Compound & Symmetry & Theory & Result \\
\hline
Sc$_{2}$O$_{3}$ (scandium oxide) & Pbca & PET-OMAD-S (machine-learned potential) & unit cell volume (Z = 8) 452.4 Å³ \\
La5Ge3 & P63/mcm & DFT-PBE & unit cell volume 490.5 Å³; number of formula units Z 2 \\
O$_{11}$Pr$_{2}$Te$_{4}$ & C2/c & DFT (LDA) & unit cell volume (Z = 4) 994.2 Å³ \\
InBiO2 & C2/c & DFT (r2SCAN) & unit cell volume (16 atoms) 267.4 Å³ \\
Mn-Pt compound MnPt$_{5}$ & Cmmm & DFT-PBEsol & unit cell volume 176.4 Å³; number of atoms in the cell 12 \\
CsScCdBr$_{6}$ (cesium scandium cadmium bromide) & P312 & hybrid DFT (HSE06) & unit cell volume (9 atoms) 357.0 Å³; volume per atom 39.67 Å³ \\
Zr6RhNi & Pm-3 & DFT (LDA) & unit cell volume (Z = 1) 148.5 Å³; volume per atom 18.56 Å³ \\
LaI$_{3}$ (lanthanum iodide) & R$\bar{3}$ & SevenNet-l3i5+D3(BJ) (machine-learned potential) & unit cell volume (hexagonal axes, Z = 6) 1072 Å³ \\
ZrPt$_{2}$Se$_{6}$ (zirconium platinum selenide) & P$\bar{3}$m1 & r2SCAN+D3(BJ) & unit cell volume 202.5 Å³; number of formula units Z 1; volume per atom 22.50 Å³ \\
Mg$_{2}$FeGa$_{3}$S$_{8}$ (magnesium iron gallium sulfide) & Imm2 & DFT (r2SCAN) & unit cell volume (Z = 2) 533.1 Å³ \\
HfMnSe$_{4}$ (hafnium manganese selenide) & C2/m & optPBE-vdW & unit cell volume (12 atoms) 291.1 Å³; volume per atom 24.26 Å³ \\
Cd$_{3}$MnI$_{8}$ (cadmium manganese iodide) & R$\bar{3}$m & r2SCAN+U+rVV10 & unit cell volume (hexagonal axes, Z = 3) 1279 Å³ \\
Zr$_{2}$As (zirconium arsenide) & P$\bar{6}$2m & hybrid DFT (HSE06) & unit cell volume (Z = 3) 176.7 Å³ \\
Ir-Cu compound IrCu$_{3}$ & R$\bar{3}$m & DFT (r2SCAN) & unit cell volume (hexagonal axes, 24 atoms) 298.6 Å³; volume per atom 12.44 Å³ \\
CaTi2F10 & C2/m & PBE0 & unit cell volume (Z = 2) 432.6 Å³ \\
PdGaF5 & Immm & DFT (r2SCAN) & unit cell volume (14 atoms) 188.3 Å³ \\
NiMn$_{3}$Mo$_{2}$N$_{6}$ (nickel manganese molybdenum nitride) & P$\bar{3}$m1 & DFT (r2SCAN) & unit cell volume (Z = 1) 118.9 Å³ \\
CdMgHgZnS4 & C2 & DFT-PBEsol & unit cell volume 366.1 Å³; number of formula units Z 2 \\
MnFe3 & R-3m & MEAM (force field) & unit cell volume (hexagonal axes, 12 atoms) 142.4 Å³ \\
La-Zn-Sn compound LaZnSn & P6$_{3}$/mmc & DFT (r2SCAN) & unit cell volume 158.3 Å³; number of atoms in the cell 6 \\
Li-Ti-Pd-Al compound LiTiPdAl & F$\bar{4}$3m & AM05 & unit cell volume 226.5 Å³; number of atoms in the cell 16 \\
A15 GeV$_{3}$ & Pm$\bar{3}$n & PET-OMAD-S (machine-learned potential) & unit cell volume 104.0 Å³; number of formula units Z 2; volume per atom 13.00 Å³ \\
BaCdOSe & P6$_{3}$mc & rMS-RPBEl & unit cell volume 211.2 Å³; number of formula units Z 2; volume per atom 26.39 Å³ \\
Hg$_{4}$SSe$_{4}$Zn & Imm2 & DFT (r2SCAN) & unit cell volume 546.3 Å³; number of formula units Z 2 \\